DFT results

Q: What does r2SCAN give for La6Mg23S (space group Fm-3m)?
A: The unscreened plasma energy of free electrons is 2.05 eV, the lowest plasmon is 10.68 eV, the plasmonic quality −ε1/ε2 at 633 nm is 0.84, the sunlight absorbed by an opaque piece is 32 %, the daylight through a 10 nm film is 27 % and the mean interband ε2 from 800 to 2500 nm is 54.

Task: estimate the r²SCAN+rVV10 result for Ag(001)/orthorhombic perovskite-structured CaSnO3(001) (remark: this method failed a lab check: a work of adhesion's change between two substrates).
Answer: work of separation 1.07 J/m², work of adhesion (at most twice the metal's surface energy) 1.07 J/m² and contact angle 100 degrees

Q: What does r2SCAN give for an In dopant on a Sn site (next to 4 Au and 2 Sb) in Sn3AuSb2 (space group No. 139) (1 in every 15 substituted)?
A: The density of states within about 0.4 eV of the Fermi level is 0.439 states/eV per atom.

Task: estimate the r2SCAN result for LaY3O6 (space group C2) (remark: signs depend on the cell's orientation).
Answer: piezoelectric stress coefficient (e14) 0.00 C/m², piezoelectric stress coefficient (e16) -0.12 C/m², piezoelectric stress coefficient (e21) -0.20 C/m², piezoelectric stress coefficient (e22) -0.13 C/m², piezoelectric stress coefficient (e23) -0.06 C/m² and piezoelectric stress coefficient (e25) 0.01 C/m²

Task: estimate the mBEEF result for Ni3Mg2LiH9 (space group No. 164) (remark: doubtful: it includes the strain energy of another functional's geometry).
Answer: formation energy -0.18 eV/atom

Task: estimate the LDA result for Hf2Nb2C3 (space group C2/m).
Answer: density of states within about 0.2 eV of the Fermi level 0.307 states/eV per atom

Q: What does r2SCAN give for lanthanum chloromolybdate (LaMoO4Cl) (space group No. 12)?
A: The calculated band gap is 3.30 eV.

Task: estimate the r2SCAN result for Sn4Pt3IrCa2 (space group No. 115).
Answer: formation energy -0.72 eV/atom

Task: estimate the r²SCAN+rVV10 shifted to the HSE06 gap result for PaBi2Na2Se6 (space group No. 12).
Answer: calculated onset above band gap 0.17 eV, onset of direct absorption at 10 per μm 4.03 eV, direct absorption at 589 nm 0.00 per μm and efficiency of an ideal solar cell 0.5 μm thick by direct absorption 9.7 %

Q: What does r2SCAN give for the (101) SnZnLi14 surface (space group No. 123)?
A: The surface energy is 0.55 J/m2.

Q: What does r2SCAN give for the (101) Sn3PdBa surface (space group No. 107) (Ba-terminated, with Sn and Sn beneath)?
A: The work function is 2.11 eV.

Q: What does r2SCAN give for Co2TiHfSb2 (space group No. 6)?
A: The formation energy is -0.67 eV/atom.

Q: What does rMS-RPBEl give for Sr2LiAsO (space group No. 123)?
A: The formation energy is -1.59 eV/atom.

Task: estimate the r2SCAN result for Ba2Mn5Ge4 (space group C2/m).
Answer: resistivity times mean free path along worst axis 137 ×10⁻¹⁶ Ω m² and spin polarisation of current 3 %

Q: What does r2SCAN give for La3Pt2Ge4 (space group C2/m)?
A: The states at the Fermi level per eV per atom of its element (La 5d) is 0.65, the states at the Fermi level per eV per atom of its element (La 4f) is 0.095, the states at the Fermi level per eV per atom of its element (Pt 5d) is 0.26, the states at the Fermi level per eV per atom of its element (Ge 4s) is 0.027 and the states at the Fermi level per eV per atom of its element (Ge 4p) is 0.34.

Task: estimate the r²SCAN+U result for SnMnCaO4 (space group No. 26) (gap: own, wavelength: 589, thickness: 50).
Answer: calculated height of the onset of absorption above the band gap 1.12 eV, calculated Kane energy of the transition across the least direct gap 0.02 eV, refractive index at 589 nm 2.11 and birefringence at 589 nm 0.018

Q: What does r2SCAN give for Cu4TiMg (space group No. 216)?
A: The volume is 13.6 Å³/atom.

Task: estimate the r²SCAN+rVV10 result for DyHBr2 (space group R3m).
Answer: hole mass (in the ab plane) 1.6 m_e and hole mass (along c) 0.90 m_e

Experiment gives unstrained CaO2 (tetragonal, I4/mmm) a refractive index of 1.895 (at 589 nm).
Task: estimate the HSE06+BSE result for calcium peroxide (CaO2) (space group No. 15) (+3% uniaxial strain parallel to [010]).
Answer: binding energy of the lowest direct exciton 2.022 eV, energy of the lowest bright exciton 4.760 eV and refractive index at 589 nm with excitons 1.861

Q: What does TM give for CdSiN2 (space group I-4m2)?
A: The volume is 19.0 Å³/atom.

Q: What does r2SCAN give for SrPbTi2O6 (space group P4/mmm)?
A: The volume is 12.1 Å³/atom.

Q: What does r2SCAN give for PtIr4Ca2B4 (space group No. 69)?
A: The interband ε2 (3 eV) is 11 and the interband ε2 (5 eV) is 8.1.

Task: estimate the HSE06 result for Cd substituting for Zn in MgZnSi2O6 (space group C2/c) (1 in 4).
Answer: calculated widest gap near the Fermi level 5.569 eV and calculated gap between filled and empty levels 5.569 eV

Q: What does HSE06 give for BaSrBiInS5 (space group Cmc21)?
A: The calculated band gap is 2.40 eV.